Simulation summary

- tetragonal Li5HCl4 [I4/mmm]: r2SCAN conventional cell volume (20 atoms) 307.3 Å³, volume per atom 15.36 Å³
- trigonal Ti3V3C2N4 [P3m1]: HSE06 volume of the conventional unit cell (Z = 1) 107.9 Å³, volume per atom 8.996 Å³